Computed values

* AgPdO₃ in Cmmm: r²SCAN resistivity times mean free path along worst axis 43.6 ×10⁻¹⁶ Ω m², spin polarisation of current -22 %
* Cu₃Ta₁₄S₂₄ in P1: r²SCAN resistivity times mean free path along worst axis 88.2 ×10⁻¹⁶ Ω m²